Simulation summary

At the GGA-PBEsol level, Pt4Ni5 (C2/m) shows a unit cell volume (Z = 2) of 227.4 Å³.

According to B3LYP, orthorhombic tin selenide (Pnma) has a cell volume V (8 atoms) of 267.8 Å³.

According to r²SCAN, TlPbBr3 (thallium lead bromide) (R-3c) has a unit cell volume (hexagonal axes, 30 atoms) of 1139 Å³.

At the r2SCAN+D4 level, CdSiN2 (I-42d) shows a volume of the conventional unit cell (16 atoms) of 187.5 Å³.

According to rev-vdW-DF2, PoTeSe (P21/m) has a unit cell volume of 186.4 Å³ and a number of formula units Z of 2.

At the r2SCAN+rVV10 level, the Pt-Pb compound Pt2Pb3 (P-3m1) shows a unit-cell volume (5 atoms) of 120.0 Å³.

At the TM level, Sb2O3 (antimony trioxide) (P6_3mc) shows a unit cell volume of 270.1 Å³, a number of formula units Z of 4 and a volume per atom of 13.50 Å³.

According to HSE, NiSnO3 (nickel stannate) (R-3) has a volume of the conventional unit cell (hexagonal axes) of 333.1 Å³ and a number of formula units Z of 6.

According to PET-OMat-S (machine-learned potential), CdHgSe2 (cadmium mercury selenide) (R3m) has a volume of the unit cell (hexagonal axes, 12 atoms) of 364.3 Å³.

According to optB88-vdW, AlInNSb (P3m1) has a cell volume of 89.95 Å³, a number of atoms in the cell of 4 and a volume per atom of 22.49 Å³.

At the rMS-RPBEl level, GaIn2AlMg10Ca2 (C2) shows a unit cell volume of 778.2 Å³ and a number of formula units Z of 2.

According to PET-OMAD-S (machine-learned potential), the V-Au compound V3Au (Pm-3m) has a unit cell volume (Z = 1) of 55.66 Å³.

At the r²SCAN level, NiPdAg2O4 (nickel palladium silver oxide) (P2/m) shows a conventional cell volume of 100.3 Å³ and a number of formula units Z of 1.

At the PBE+D3(BJ) level, H2Sb2HfO6 (P-3m1) shows a unit-cell volume of 169.2 Å³ and a number of formula units Z of 1.

According to GGA-PBEsol, ZnLi2GeTe2Se2 (P1) has a cell volume V of 207.1 Å³ and a number of formula units Z of 1.

According to GGA-PBEsol, the Zr-Ti-Pd compound ZrTiPd (Cmcm) has a volume of the conventional unit cell (12 atoms) of 210.7 Å³.

At the r2SCAN+rVV10 level, BN (boron nitride) (P6_3/mmc) shows a cell volume V (4 atoms) of 35.65 Å³.

According to GGA-PBEsol, the Ti-Cd compound TiCd2 (P4/nmm) has a cell volume of 113.5 Å³ and a number of atoms in the cell of 6.

At the GGA-PBEsol level, In3GaS6 (indium gallium sulfide) (P1) shows a cell volume V of 247.9 Å³, a number of atoms in the cell of 10 and a volume per atom of 24.79 Å³.

According to r²SCAN, VSi (vanadium silicide) (Cmcm) has a cell volume V of 104.2 Å³, a number of formula units Z of 4 and a volume per atom of 13.02 Å³.

According to HSE, Cs2Te5 (cesium telluride) (Cmcm) has a unit cell volume of 1222 Å³, a number of formula units Z of 4 and a volume per atom of 43.66 Å³.

According to PET-OMat-S (machine-learned potential), the Fe-Co-Ni compound FeCo5Ni12 (Cmmm) has a unit cell volume (36 atoms) of 389.7 Å³.

According to MACE-MPA-0+D3(BJ) (machine-learned potential), YSeI (Pmmn) has a cell volume V (Z = 2) of 208.5 Å³.

According to PET-MAD-S 1.6 (machine-learned potential), Cd3SeTe2 (P3m1) has a volume of the conventional unit cell (Z = 1) of 198.4 Å³.